First-principles data

When Hf3Pt on a-SiO2 is calculated with r2SCAN with HSE06 band edges (remark: a learned potential made the glass; doubtful), the Schottky barrier height for holes is 5.54 eV.

When amorphous B0.7Ca0.3O1.35 on GaN is calculated with r2SCAN with hybrid band edges (remark: a learned potential made the glass), the valence band offset (barrier for holes) is 1.737 eV.

When amorphous Lu0.5Sr0.5O0.91N0.23 on 4H-SiC is calculated with r2SCAN with hybrid band edges (remark: a learned potential made the glass), the valence band offset (barrier for holes) is 0.00 eV.

We ran r2SCAN with hybrid band edges on amorphous Pr0.6Ti0.4O1.03N0.44 on GaN (remark: a learned potential made the glass; 4f levels left out) and found that its valence band offset (barrier for holes) is -0.253 eV.

When largely disordered Pt3La on amorphous Al2O3 with 4.5 O/nm² between them is calculated with r2SCAN with HSE06 band edges (remark: a learned potential made the glass; doubtful), the Schottky barrier height for holes is 3.503 eV.

We ran r2SCAN with HSE06 band edges on LaTc on a-Al2O3 (remark: a learned potential made the glass; doubtful) and found that its Schottky barrier height for holes is 5.059 eV.

We ran r2SCAN with HSE06 band edges on Sr3Be on a-SiO2 (remark: a learned potential made the glass; doubtful) and found that its Schottky barrier height for holes is 6.339 eV.

When AlMo on amorphous HfSiO4 is calculated with r2SCAN with HSE06 band edges (remark: a learned potential made the glass; doubtful), the Schottky barrier height for holes is 4.90 eV.